DFT results

Ti4AlN3 MAX phase by MS2 (remark: the same as without the splitting, since it is a metal in MS2) => maximum phonon frequency at Γ with the non-analytical term correction 614 1/cm
Sn2Pa2Se7 in Imm2 by r2SCAN+rVV10 => E above hull 23 meV atom⁻¹, cohesive energy (E_coh) 4.70 eV per atom, crystal density 7.52 g/cm³, formation energy with SOC -1.110 eV per atom
MgO in Fm-3m, B on Mg's site by PBE0 (remark: some electrons of B_Mg(-2) may be the host's own) => charge-state transition level (−/2−) referenced to the VBM 6.91 eV
BaIr2Sn2 in I4/mmm, (100) surface, 4.4 Å film by r2SCAN => density of electronic states g(E) within roughly 0.2 eV on either side of the Fermi level 0.725 states/eV per atom
Cs4TlNp3O12 in Im-3m by r2SCAN => average volume per atom 18.1 A^3/atom
Ge14Si17P in Pm by r2SCAN => Vzz at the P nucleus 1.91 ×10²¹ V/m², η of the EFG at P 0.66
Nb3PSe3 in P6_3/m by r2SCAN => Vzz at the Se nucleus 4.58 ×10²¹ V/m², η of the EFG at Se 0.84
beta-Si3N4 in P63/m, Si on N's site next to Si on N's site by HSE06 => metastable charge-state transition level (−/2−) referenced to the VBM 4.55 eV, metastable charge-state transition level (−/2−) under the CBM 1.23 eV
Pb2RbCsSTe2 in Cm, under +3.6% shear between [001] and [010] by HSE06 => calculated band gap Eg 1.35 eV
C12H16MoO6S4 in P-1 by r2SCAN+rVV10 => formation energy per atom -0.32 eV per atom
GaAgTe2 in P-4m2 by HSE06 => calculated band gap Eg 0.55 eV; vs measured: GaAgTe2 (chalcopyrite, I-42d): band gap 1.32 eV (direct)
SrTiO3(100) [Pm-3m]/Bi2MoO6(100) [Pca2_1] by r2SCAN+rVV10 => work of separation 1.40 J m-2, shortest interatomic distance across the interface 1.88 angstrom, dipole potential step across the interface -0.735 eV
La2AsTe in P4/mmm by r2SCAN+rVV10 => imaginary part of the interband dielectric function at 3 eV 6.4, imaginary part of the interband dielectric function at 5 eV 8.8
NpAgKS3 in Cmcm by r2SCAN => E above hull 0.0 meV atom⁻¹, cohesive energy (E_coh) 4.28 eV per atom, crystal density 5.28 g/cm³, formation energy with SOC -1.444 eV per atom
ThSbTe in P4/nmm by r2SCAN => crystal density 8.80 g/cm³, formation energy with respect to competing phases -45 meV atom⁻¹, cohesive energy (E_coh) 4.80 eV per atom, electronic density of states at the Fermi level N(EF) 0.40 per eV per atom
Ca3Ni2 in R-3 by r2SCAN => volume-normalized absorption cross section of a small nanosphere in water (400–700 nm) 24 μm²/μm³, volume-normalized absorption cross section of a small nanosphere in water (700–1350 nm) 6.8 μm²/μm³